Computed values

At the r2SCAN meta-GGA level, Sr2CaAlGe2 in Ibam, #72 shows a unit-cell volume (24 atoms) of 697.7 Å³ and a volume per atom of 29.07 Å³.
According to HSE03, Sc2Ta2BC2 in P1 has a unit-cell volume of 195.6 Å³ and a number of formula units Z of 2.
At the r2SCAN meta-GGA level, Li4Cu3AgS4 in I-42m, #121 shows a unit-cell volume (24 atoms) of 364.7 Å³.
At the r2SCAN meta-GGA level, La2Rh4Zn3 in Cmce, #64 shows a unit-cell volume (36 atoms) of 644.4 Å³.